Calculated properties

Formula; Space group; Functional; Result
Al3Pt2; P-3m1; PET-MAD-S 1.6 (machine-learned potential); unit cell volume (5 atoms) 80.06 Å³
Ga3Al4P6Bi; R3m; GGA-PBEsol; unit cell volume (hexagonal axes, Z = 3) 907.1 Å³
Zn5MgS2Se3Te; Pm; GGA-PBEsol; "unit cell volume 273.2 Å³; number of formula units Z 1; volume per atom 22.76 Å³"
Hg3AlSn2F9; C2/m; B3LYP; unit cell volume (30 atoms) 684.9 Å³